Simulation summary

| crystal | space group | functional | result |
|---|---|---|---|
| Ba8Pt4Ag | Cm, #8 | r2SCAN meta-GGA | Fermi-level density of states g(EF) in the presence of SOC 0.40 per eV per atom |
| Mg3Ag2Au | P4/mmm | r2SCAN meta-GGA | Fermi-level density of states g(EF) in the presence of SOC 0.27 per eV per atom |
| SrAu2Bi | Fm-3m, #225 | r²SCAN+rVV10 | Fermi-level density of states g(EF) in the presence of SOC 0.57 per eV per atom |
| WMoNi2 | Pm | r2SCAN meta-GGA | Fermi-level density of states g(EF) in the presence of SOC 0.87 per eV per atom |
| TaW | Cm | r2SCAN meta-GGA | Fermi-level density of states g(EF) in the presence of SOC 0.67 per eV per atom; binding energy per atom relative to free atoms (SOC included) 7.65 eV/atom |
| YTaC2 | R-3m, #166 | r2SCAN meta-GGA | Fermi-level density of states g(EF) in the presence of SOC 0.15 per eV per atom; binding energy per atom relative to free atoms (SOC included) 7.33 eV/atom |
| Zr5Ir3 | P63/mcm, #193 | r2SCAN meta-GGA | Fermi-level density of states g(EF) in the presence of SOC 0.86 per eV per atom; binding energy per atom relative to free atoms (SOC included) 6.70 eV/atom |
| MgHfPd2Bi2 | I-42d | r2SCAN meta-GGA | Fermi-level density of states g(EF) in the presence of SOC 0.02 per eV per atom |
| Li2HfPd2 | I4/mmm, #139 | r2SCAN meta-GGA | Fermi-level density of states g(EF) in the presence of SOC 0.45 per eV per atom |
| Au8Zn5Ga | I-4, #82 | r2SCAN meta-GGA | Fermi-level density of states g(EF) in the presence of SOC 0.29 per eV per atom |
| Sc3ZrPt2 | Pmc21, #26 | r2SCAN meta-GGA | Fermi-level density of states g(EF) in the presence of SOC 0.83 per eV per atom; binding energy per atom relative to free atoms (SOC included) 5.65 eV/atom |
| Fe5Co6Ir | Cmmm, #65 | r2SCAN meta-GGA | Fermi-level density of states g(EF) in the presence of SOC 0.56 per eV per atom; binding energy per atom relative to free atoms (SOC included) 4.93 eV/atom |
| Tl3USe3 | P21/m | r²SCAN+rVV10 | Fermi-level density of states g(EF) in the presence of SOC 0.31 per eV per atom |
| ReGa3 | P42/mnm, #136 | r2SCAN meta-GGA | Fermi-level density of states g(EF) in the presence of SOC 0.48 per eV per atom |
| Pd14ZnBi | P4/mmm | r2SCAN meta-GGA | Fermi-level density of states g(EF) in the presence of SOC 1.04 per eV per atom |
| Ba3SnSb2O9 | P-3m1, #164 | r2SCAN meta-GGA | Fermi-level density of states g(EF) in the presence of SOC 0.07 per eV per atom |
| ZnPtSbO6 | P-31c, #163 | r2SCAN meta-GGA | Fermi-level density of states g(EF) in the presence of SOC 0.55 per eV per atom |
| La2Rh3CuSn4 | P-4m2, #115 | r2SCAN meta-GGA | Fermi-level density of states g(EF) in the presence of SOC 0.67 per eV per atom |
| PdPtIn2 | P4/mmm, #123 | r2SCAN meta-GGA | Fermi-level density of states g(EF) in the presence of SOC 0.32 per eV per atom |
| TiTa3Fe4 | P4/mmm, #123 | r2SCAN meta-GGA | Fermi-level density of states g(EF) in the presence of SOC 0.56 per eV per atom; binding energy per atom relative to free atoms (SOC included) 5.80 eV/atom |
| TiPt9Al2 | P4/mmm, #123 | r2SCAN meta-GGA | Fermi-level density of states g(EF) in the presence of SOC 0.52 per eV per atom; binding energy per atom relative to free atoms (SOC included) 5.63 eV/atom |
| ThPo2Br2 | C2/m, #12 | r²SCAN+rVV10 | Fermi-level density of states g(EF) in the presence of SOC 0.28 per eV per atom |
| PtCu2Au2 | Cmmm, #65 | r2SCAN meta-GGA | Fermi-level density of states g(EF) in the presence of SOC 0.35 per eV per atom |
| PtAlO2 | P63/mmc, #194 | r2SCAN meta-GGA | Fermi-level density of states g(EF) in the presence of SOC 0.11 per eV per atom; binding energy per atom relative to free atoms (SOC included) 5.80 eV/atom |
| Ag2AuAl | C2/m | r2SCAN meta-GGA | Fermi-level density of states g(EF) in the presence of SOC 0.25 per eV per atom |
| K3CaIrO6 | R-3c | r2SCAN meta-GGA | Fermi-level density of states g(EF) in the presence of SOC 0.54 per eV per atom; binding energy per atom relative to free atoms (SOC included) 4.20 eV/atom |
| PtAgZn6 | P-6m2, #187 | r2SCAN meta-GGA | Fermi-level density of states g(EF) in the presence of SOC 0.28 per eV per atom |
| PtAu2Zn7 | P3m1, #156 | r2SCAN meta-GGA | Fermi-level density of states g(EF) in the presence of SOC 0.27 per eV per atom |
| MgHfZn2 | P4/mmm | r2SCAN meta-GGA | Fermi-level density of states g(EF) in the presence of SOC 0.45 per eV per atom; binding energy per atom relative to free atoms (SOC included) 2.83 eV/atom |
| Pd14AgSn | P4/mmm | r2SCAN meta-GGA | Fermi-level density of states g(EF) in the presence of SOC 1.21 per eV per atom |
| Mg3IrIn3 | P63/mmc | r2SCAN meta-GGA | Fermi-level density of states g(EF) in the presence of SOC 0.38 per eV per atom |
| BaPtCuGa | R3m | r2SCAN meta-GGA | Fermi-level density of states g(EF) in the presence of SOC 0.52 per eV per atom |